DFT results

r2SCAN with spin-orbit coupling, by independent particles and with the shift to HSE06's gap run on Bi2Ti2O7 in I-42d, gap: HSE06, wavelength: 589, thickness: 500 finished: spread of the onset of absorption between polarisations with spin-orbit coupling = 0.00 eV, absorption coefficient at 589 nm with spin-orbit coupling = 0 per μm, limiting solar efficiency of a film 500 nm thick with spin-orbit coupling = 0.9 %, electronic permittivity by independent particles with spin-orbit coupling = 6.42, Abbe number with spin-orbit coupling = 13.1